Computed values

| compound | space group | case | experiment | functional | remark | result |
|---|---|---|---|---|---|---|
| Cs1 H5 Hf1 O5 | P-1 | - | - | HSE06 | - | theoretical E_g (direct) 6.51 eV; theoretical band gap with SOC 6.43 eV |
| Bi2 Hg1 Se4 | C2/m | - | - | r2SCAN+rVV10 | - | enthalpy of formation -0.34 eV atom⁻¹ |
| C2 Cr1 O7 Rb3 | Cmmm | - | - | r2SCAN+U | - | ρ 3.77 g cm⁻³; decomposition energy ΔE_d (compound minus competing phases) 72 meV/atom |
| ordered GaP0.5Sb0.5 | P-4m2 | with the lattice vectors of In2PSb | - | PBEsol | - | mean NN distance 2.643 angstrom; average Ga-site bond length (4 nearest neighbors) 2.684 angstrom |
| Al1 Er2 Si2 | Immm | - | - | r²SCAN | 4f moments left out | total magnetic moment per atom 0.00 μB/atom |
| delta-GaSe | P63mc | sheet, 1 layer | - | rev-vdW-DF2 | - | cleavage energy E_cl 0.25 J/m² |
| ordered ScIn0.5Al0.5O3 | R3 | biaxial ε_∥ = +2%, (0001) plane | - | LDA | - | directional harmonic mean hole mass ⟨1/m_h*⟩⁻¹ 1.166 m_e |
| lithium bismuthate | R-3c | biaxial ε_∥ = -3%, (0001) plane | unstrained LiBiO3 (Pccn): band gap 1.63 eV | HSE06@PBE | - | theoretical electronic band gap 1.85 eV |
| Na2 O8 Sb2 Ti1 | C2/m | - | - | r2SCAN+rVV10 | - | total magnetic moment per atom 0.00 μB/atom |
| half-Heusler TiCoAs | F-43m | - | - | PET-OMat-S+D3(BJ) (machine-learned potential) | without LO-TO splitting | ω_max(Γ) 296 cm⁻¹ |
| Ta1 Tc1 | Pm-3m | - | - | r²SCAN | - | RMS Fermi velocity v_F,rms 9.20 10⁵ m/s |
| B2 nickel monoaluminide | Pm-3m | - | - | PBEsol | - | D(E) averaged from about 0.4 eV below to about 0.4 eV above E_F 0.423 states/eV per atom |
| Eu2 Fe1 O4 | I4/mmm | - | - | r2SCAN+rVV10 | - | volume per atom 12.6 A^3/atom |
| 8H-carborundum | P63mc | uniaxial [0001] strain of -4.5% | SiC (6H, P63mc): hole mass 1 m_e (p-type, Hall measurements) | PBEsol | - | directional harmonic mean hole mass ⟨1/m_h*⟩⁻¹ 0.533 m_e; total energy per atom referenced to zero strain 37.73 meV/atom; longitudinal stress in uniaxial tension (+) or compression (−) -25.43 GPa |
| ordered Sn0.5Si0.5O2 | Cmmm | - | - | PBE | - | relative permittivity ε_r (electronic contribution, averaged over directions) 4.062; direction-averaged n(0) 2.016 |
| Gd2 O5 Pd2 | P42/m | - | - | r²SCAN | - | ρ 8.74 g cm⁻³; decomposition energy ΔE_d (compound minus competing phases) -26 meV/atom; E_coh 5.75 eV atom⁻¹ |
| C3 Hf1 Nb1 Ta1 | Imm2 | neutral Hf antisite on the Ta site, 30-atom supercell, referenced to the pure elements | - | r²SCAN | - | formation enthalpy -0.91 eV |
| Al1 N2 Nb1 | P63mc | - | - | r²SCAN | - | ρ 5.76 g cm⁻³; E_coh 6.14 eV atom⁻¹ |
| As1 Se1 Th1 | P4/nmm | - | - | r2SCAN+rVV10 | - | flat-surface solar absorptance 53 %; plasmonic quality factor −ε_1/ε_2 at 633 nm 0.00; reflectance (633 nm) 28 % |
| C15 CaAl2 | Fd-3m | - | bulk modulus 47 GPa | PET-OMAD-S (machine-learned potential) | - | bulk modulus K 54 GPa |
| B1 germanium carbide | - | - | - | r2SCAN+D3(BJ) | - | enthalpy of formation 1.20 eV atom⁻¹ |
| Eu1 Rb1 S4 | P4/nbm | - | - | time-dependent LDA | - | main EELS peak energy (TDDFT) 20.3 eV |
| Ni5Sb | C2/m | - | - | r²SCAN | the magnetic order is undecided | maximum local moment m_max 0.50 Bohr magnetons; magnetic polarization J 0.26 T; absolute DOS spin polarization at E_F 49 %; lowest energy among non-FM spin configurations, referenced to FM 3 meV per magnetic atom |
| ordered SiAs0.5P0.5 | Cm | atomically thin sheet, number of layers: 2 | - | PBE+D3(BJ) | doubtful | cleavage energy E_cl 0.44 J/m² |